Calculated properties

r²SCAN run on monoclinic sodium silver chloride (Na5AgCl6) (space group C2/m) finished: hole effective mass along a direction 6° from [101] = 2.2 m0, b-axis hole mass m_h,b = 7.3 m0, hole effective mass along a direction 6° from [10−1] = 35 m0
r2SCAN+rVV10 run on C11H8N4O7 (space group P-1) finished: effective mass of holes in the a direction = 2.0 m0
r2SCAN+rVV10 run on monoclinic lithium gallium iodide (LiGaI4) (space group P21/c) finished: b-axis hole mass m_h,b = 1.7 m0, effective hole mass along a direction tilted 14° from the normal to the b–c plane = 3.8 m0, m_h at 14° to [001] = 6.0 m0
r²SCAN run on tetragonal lithium strontium titanium sulfide (Li2SrTiS4) (space group I-42m) finished: hole effective mass in the ab plane = 1.0 m0, effective hole mass along the crystallographic c axis = 0.92 m0
r²SCAN run on Mg2(BO3)F (space group Pnma) finished: effective mass of holes in the a direction = 4.8 m0, effective hole mass along the crystallographic c axis = 13 m0, b-axis hole mass m_h,b = 27 m0
r2SCAN+rVV10 run on rhombohedral sodium copper chloride (Na3CuCl6) (space group R-3m) finished: hole effective mass in the ab plane = 1.2 m0, effective hole mass along the crystallographic c axis = 1.0 m0
r2SCAN+rVV10 run on triclinic C12H20Cl2CuN4O12 (space group P-1) finished: hole effective mass along a direction 8° from [110] = 47 m0
r2SCAN+U run on rhombohedral Cu2Ti3Nb(PO4)6 (space group R3) finished: effective hole mass along the crystallographic c axis = 33 m0
r²SCAN run on trigonal cesium rubidium hafnium fluoride (CsRbHfF6) (space group P-31c) finished: hole effective mass in the ab plane = 22 m0, effective hole mass along the crystallographic c axis = 22 m0
r²SCAN run on monoclinic calcium rhodium vanadium oxide (Ca2RhVO6) (space group P21/c) finished: m_h at 14° to [001] = 3.2 m0, b-axis hole mass m_h,b = 3.9 m0, effective hole mass along a direction tilted 14° from the normal to the b–c plane = 4.0 m0
r²SCAN run on SrHgF5 (space group C2/c) finished: effective hole mass along the crystallographic c axis = 1.2 m0, b-axis hole mass m_h,b = 10 m0
r2SCAN+U run on monoclinic LiVO(CO3) (space group P21/c) finished: effective mass of holes in the a direction = 4.9 m0
r2SCAN+U run on tetragonal calcium lanthanum cobalt oxide (CaLaCoO4) (space group I4mm) finished: hole effective mass in the ab plane = 3.8 m0, effective hole mass along the crystallographic c axis = 17 m0
r²SCAN run on tetragonal Ba3NiON2 (space group P4/mmm) finished: hole effective mass in the ab plane = 12 m0
r2SCAN+rVV10 run on orthorhombic cesium silver barium bromide (Cs2AgBaBr5) (space group Cmc21) finished: effective hole mass along the crystallographic c axis = 1.2 m0, effective mass of holes in the a direction = 1.3 m0
r2SCAN+rVV10 run on triclinic C32H28N10O4S2 (space group P-1) finished: m_h at 17° to [001] = 36 m0
r²SCAN run on trigonal BaRuPoO6 (space group P312) finished: hole effective mass in the ab plane = 1.5 m0
r2SCAN+rVV10 run on NbPS6 (space group I41/acd) finished: hole effective mass in the ab plane = 2.1 m0, effective hole mass along the crystallographic c axis = 0.73 m0
r2SCAN+rVV10 run on hexagonal GdErH2Br4 (space group P-6m2) finished: hole effective mass in the ab plane = 1.9 m0, effective hole mass along the crystallographic c axis = 1.3 m0
r2SCAN+rVV10 run on monoclinic radium calcium bromide (RaCaBr4) (space group P2/c) finished: hole effective mass along a direction 8° from [101] = 2.1 m0, hole effective mass along a direction 10° from [10−1] = 3.2 m0
r2SCAN+rVV10 run on orthorhombic rubidium barium uranium selenide (RbBa2USe5) (space group Immm) finished: b-axis hole mass m_h,b = 0.44 m0, effective hole mass along the crystallographic c axis = 6.0 m0, effective mass of holes in the a direction = 7.3 m0
r²SCAN run on hexagonal magnesium beryllium aluminum oxide (Mg3BeAl8O16) (space group P63mc) finished: hole effective mass in the ab plane = 4.3 m0
r2SCAN+rVV10 run on triclinic C16H14N2S3 (space group P-1) finished: hole effective mass along a direction 10° from [110] = 6.9 m0, hole effective mass along [1−10] = 10 m0
r²SCAN run on monoclinic Sr4GeN4 (space group C2/c) finished: effective hole mass along a direction tilted 4° from the normal to the b–c plane = 0.98 m0, m_h at 4° to [001] = 3.3 m0, b-axis hole mass m_h,b = 37 m0
r2SCAN+U run on Ca2FeIrO6 (space group P21/c) finished: hole eff. mass (15° from ab-plane normal) = 2.3 m0, b-axis hole mass m_h,b = 4.8 m0, hole effective mass at 15° from the a axis = 5.3 m0
r²SCAN run on orthorhombic SrCaB2O5 (space group Pbca) finished: b-axis hole mass m_h,b = 2.8 m0, effective hole mass along the crystallographic c axis = 7.2 m0, effective mass of holes in the a direction = 11 m0
r²SCAN run on orthorhombic Zr2N2Te (space group Immm) finished: b-axis hole mass m_h,b = 0.34 m0, effective mass of holes in the a direction = 1.1 m0, effective hole mass along the crystallographic c axis = 6.6 m0
r2SCAN+rVV10 run on orthorhombic Rb2TiSeS2 (space group Cmcm) finished: effective hole mass along the crystallographic c axis = 0.38 m0, b-axis hole mass m_h,b = 0.96 m0, effective mass of holes in the a direction = 16 m0
r2SCAN+U run on CaMn2O4 (space group P-1) finished: hole effective mass at 3° from the a axis = 1.3 m0, hole mass 11° off the (010) normal = 7.5 m0, hole eff. mass (10° from ab-plane normal) = 27 m0
r²SCAN run on orthorhombic rubidium palladium zirconium sulfide (Rb2Pd3ZrS6) (space group Fmmm) finished: effective mass of holes in the a direction = 1.3 m0, effective hole mass along the crystallographic c axis = 1.8 m0
r²SCAN run on trigonal Rb3GdSb2O6 (space group P-3m1) finished: hole effective mass in the ab plane = 0.95 m0, effective hole mass along the crystallographic c axis = 1.5 m0
r2SCAN+rVV10 run on monoclinic thallium barium tin sulfide (Tl2BaSn2S4) (space group C2/m) finished: effective hole mass along a direction tilted 24° from the normal to the b–c plane = 0.13 m0, b-axis hole mass m_h,b = 0.26 m0, hole effective mass along a direction 21° from [10−1] = 0.75 m0